First-principles data

Calculations on ScHfRuIr (F-43m) with r2SCAN yield an interband ε2 (0.5 eV) of 61, an interband ε2 (0.75 eV) of 46, an interband ε2 (1 eV) of 38, an interband ε2 (1.25 eV) of 38, an interband ε2 (1.5 eV) of 37 and an interband ε2 (2 eV) of 16.
Calculations on monoclinic Zr$_2$AgGa$_3$ (Cm) with r2SCAN yield an interband ε2 (3 eV) of 16 and an interband ε2 (5 eV) of 13.
With r2SCAN, we obtain for cubic Ir$_4$InSb$_{12}$ (Im$\bar{3}$) an interband ε2 (3 eV) of 31 and an interband ε2 (5 eV) of 11.
Calculations on Sr3Ni2Ge3 (Cmcm) with r2SCAN yield an interband ε2 (0.5 eV) of 48, an interband ε2 (0.75 eV) of 26, an interband ε2 (1 eV) of 17, an interband ε2 (1.25 eV) of 15, an interband ε2 (1.5 eV) of 13 and an interband ε2 (2 eV) of 10.